Computed values

r2SCAN meta-GGA gives orthorhombic Ga3Ir2La (Cmcm, #63) a hyperbolic bandwidth of 0.00 eV and an interband ε_2 averaged over 800–2500 nm of 34.
r2SCAN meta-GGA predicts that rhombohedral Ga4Rh2NiLa (R-3m, #166) has a hyperbolic bandwidth of 0.00 eV and an interband ε_2 averaged over 800–2500 nm of 36.
r2SCAN meta-GGA predicts that tetragonal Ag4Y5Ca (P4/mmm, #123) has a hyperbolic bandwidth of 0.00 eV and an interband ε_2 averaged over 800–2500 nm of 33.
r2SCAN meta-GGA gives orthorhombic RhCo2YSi2 (Imma, #74) a hyperbolic bandwidth of 0.00 eV and an interband ε_2 averaged over 800–2500 nm of 36.